Simulation summary

compound, space group, case, method, remark, result
orthorhombic Ti₂GeO₆, Ibam, -, DFT (r2SCAN), -, density 2.83 g/cc
orthorhombic ZnNiPtO₄, Imma, -, hybrid DFT (HSE06), -, clamped-ion dielectric permittivity ε(∞) 4.96; real part of the refractive index 2.23; optical birefringence 0.304; below-gap reflectance 0.145; electronic part of the polarisability (αel) 10.4 Å³ per formula unit
Ba2CaSeO6, Fm-3m, -, evGW0@PBEsol, -, calculated band-gap energy 4.81 eV
monoclinic Ba₂Mg₅Zn₄, C2/m, -, DFT (r2SCAN), -, width of the hyperbolic frequency range 0.00 eV; average interband contribution to Im(ε) in the 800–2500 nm range 46
monoclinic Ac₂Fe₂Si₂C, C2/m, -, DFT (r2SCAN), -, per-atom electron population of the occupied Ac(6d) states 2.2; per-atom electron population of the occupied Ac(5f) states 0.4; mean energy of the filled actinium 5f states measured from the Fermi level -3.23 eV; per-atom electron population of the occupied Fe(3d) states 6.7; mean energy of the filled iron 3d states measured from the Fermi level -2.51 eV; per-atom electron population of the occupied Si(3p) states 3.0
BaAg2SiSe4, I-42m, "(101) surface, ending in half a plane of Ba over Se", r²SCAN+rVV10, -, E_surf 0.55 J/m^2
zinc-blende ZnSe, -, "migration of the In interstitial, q = +3", RPA+ on r²SCAN's orbitals, this method missed its lab check, 3D migration barrier 1.76 eV
tetragonal MoNi₆Pd, P4/mmm, -, DFT (r2SCAN), -, electronic DOS at the Fermi energy 0.57 per eV per atom
tetragonal PrPd₂As₂, I4/mmm, -, DFT (r2SCAN), -, "ħω_p,a 4.1 eV; plasma frequency ωp along c 5.1 eV"
cubic HfNiPtIn, F4̄3m, -, DFT (r2SCAN), -, nearest-neighbour bond length d(Hf–Ni) 2.78 Å; nearest-neighbour bond length d(Hf–Pt) 2.78 Å; nearest-neighbour bond length d(Ni–In) 2.78 Å
tetragonal dicesium disulfide, P4₁2₁2, -, r²SCAN+rVV10, -, mean atoms-in-molecules (AIM) charge on Cs 0.79 e; mean atoms-in-molecules (AIM) charge on S -0.79 e
monoclinic Ca₂MgIrO₆, C2/m, -, DFT (r2SCAN), -, magnitude of the spin contribution to the iridium magnetic moment in the presence of SOC 1.06 μ_B; magnitude of the spin contribution to the oxygen magnetic moment in the presence of SOC 0.15 μ_B
Zr3Ti2CuBi3, P63/mcm, -, r²SCAN+rVV10, -, enthalpy of formation -0.41 eV atom⁻¹
trigonal CsNaCrCl₆, P312, -, PBEsol+DMFT, -, largest screened d-shell local moment in the paramagnetic phase 2.220 μ_B; max. instantaneous d moment 2.576 μ_B
orthorhombic Li₂Sm₂Ge₃, Cmcm, -, DFT (r2SCAN), -, interband imaginary permittivity ε″ at 3 eV 15; interband imaginary permittivity ε″ at 5 eV 9.8
monoclinic Zn₃AsP, P2₁/m, -, DFT (r2SCAN), -, mh* at 20° from [101] 0.11 m0; hole eff. mass (b direction) 0.63 m0; mh* at 3° from [101̄] 1.2 m0